First-principles data

With r2SCAN+rVV10, we obtain for Cmcm YSi(010) on Pm-3m TbZn(111) a work of separation of 2.04 J/m², a shortest distance across of 2.51 Å and a contact potential of -1.25 eV. With r2SCAN+rVV10, we obtain for P42/nmc Nb4O5(100) on P63/mmc Ru(0001), fit 2 a work of separation of 3.88 J/m², a shortest distance across of 2.22 Å and a contact potential of -0.907 eV. Calculations on zircon-type HfSiO<sub>4</sub>(101) on top of cubic K<sub>2</sub>O(110) with r2SCAN+rVV10 yield a work of separation of 2.58 J/m², a shortest distance across of 1.94 Å and an interface dipole of 2.74 eV. Calculations on cubic GaN(110) on top of perovskite YScO<sub>3</sub>(100) with r2SCAN+rVV10 yield a work of separation of 2.17 J/m², a shortest distance across of 1.85 Å and an interface dipole of 1.08 eV. With r2SCAN+rVV10, we obtain for CoAl(110) on a HfO<sub>2</sub>(−111) (baddeleyite type) substrate (remark: this method failed a lab check: a work of adhesion's change between two substrates) a work of separation of 1.30 J/m², a work of adhesion (at most twice the metal's surface energy) of 1.30 J/m² and a contact angle of 121 degrees. With r2SCAN+rVV10, we obtain for tetragonal ZnSnP<sub>2</sub>(110) on top of cubic SiGe(110) a work of separation of 2.50 J/m² and a shortest distance across of 2.26 Å. With r2SCAN+rVV10, we obtain for orthorhombic Au<sub>2</sub>O<sub>3</sub>(110) on top of tetragonal HgCdTe<sub>2</sub>(100) [zincblende (110)] a work of separation of 2.44 J/m², a shortest distance across of 1.87 Å and an interface dipole of 1.48 eV. With r2SCAN+rVV10, we obtain for Cmcm LaRh(001) on Cc Cu2GeSe3(010) (remark: this method failed a lab check: work of separation) a work of separation of 2.24 J/m².